r2SCAN run on orthorhombic MnMoTi3 in Cmcm, no. 63 finished: density of states at the Fermi energy = 1.08 per eV per atom
r2SCAN run on CsCuF6 in R-3m finished: electron DOS effective mass = 9.5 m_e, effective density of states at the conduction band edge at 300 K = 7.3e+20 per cm³, energy separation to the next conduction band = 0.00 eV, effective mass (holes) = 6.5 m_e, density-of-states mass m_d* for holes = 6.1 m_e, valence-band effective DOS at 300 K = 3.8e+20 per cm³
r²SCAN shifted to the HSE06 gap run on tetragonal SrS2 in I4/mcm, no. 140 finished: long-wavelength refractive index = 2.23, electronic dielectric constant = 4.99, refractive index at 589 nm = 2.33, long-wavelength refractive-index anisotropy = 0.246, birefringence (λ = 589 nm) = 0.283, lowest photon energy with direct absorption coefficient α_dir ≥ 1 μm⁻¹ = 3.14 eV
r2SCAN run on CuAlO(AsO4) in P21/c, at 600 K finished: cubic-to-harmonic force ratio in percent at classical thermal displacements = 21, percentage share of four-phonon interactions in the scattering of heat-conducting phonons = 20, percentage of κ_lat carried by phonon coherences = 19
r2SCAN run on hexagonal TiNi2Si in P6_3/mmc, no. 194 finished: plasma frequency ω_p = 2.97 eV, root-mean-square Fermi velocity = 2.24 ×10⁵ m/s, ρλ = 15.8 ×10⁻¹⁶ Ω m², lowest free-carrier plasma energy = 2.10 eV, maximum plasma energy ħω_p = 3.32 eV, resistivity scaling figure of merit ρλ for the best axis = 13.9 ×10⁻¹⁶ Ω m²
HSE06 run on orthorhombic SnNiTe in Pca2_1, no. 29 finished: theoretical band gap = 0.0 eV
r²SCAN+rVV10 with HSE06 band edges run on tetragonal Zn2TeSe in I-42d, no. 122, Dy atom occupying a Zn lattice site (Dy_Zn), optimal growth conditions for forming the defect (remark: further charges may be stable) finished: ΔH_f (E_F = E_VBM + E_g/2) = 1.63 eV
HSE06 run on orthorhombic AlIn5N3Sb3 in Amm2, no. 38 (remark: doubtful: it includes the strain energy of another functional's geometry) finished: formation energy = 0.4 eV atom⁻¹
vdW-DF2 run on tetragonal Sn2InAg4Sb in I4/mmm, no. 139 finished: DOS within ~0.2 eV of E_F = 0.598 states/eV per atom
r2SCAN run on tetragonal WLi6N4 in P4_2/nmc, no. 137 finished: 298 K rms displacement ⟨u_c²⟩^(1/2) of lithium atoms = 0.100 Å, 298 K rms displacement ⟨u_⊥c²⟩^(1/2) of lithium atoms = 0.099 Å, 298 K rms displacement ⟨u_c²⟩^(1/2) of tungsten atoms = 0.056 Å, 298 K rms displacement ⟨u_⊥c²⟩^(1/2) of tungsten atoms = 0.053 Å, 298 K rms displacement ⟨u_c²⟩^(1/2) of nitrogen atoms = 0.076 Å, 298 K rms displacement ⟨u_⊥c²⟩^(1/2) of nitrogen atoms = 0.074 Å
r²SCAN with spin–orbit coupling run on tetragonal TiZrPb2O6 in P4mm, no. 99, mobile holes (h⁺) finished: S at carrier concentration 1e+18 cm⁻³ and T = 300 K = 502 uV/K, S at carrier concentration 1e+19 cm⁻³ and T = 300 K = 305 uV/K, S at carrier concentration 1e+20 cm⁻³ and T = 300 K = 127 uV/K, S at carrier concentration 1e+21 cm⁻³ and T = 300 K = 34 uV/K
r2SCAN run on tetragonal Ca4AsNSe in I4mm, no. 107 finished: mass-specific isochoric heat capacity at 298 K = 0.485 J/g·K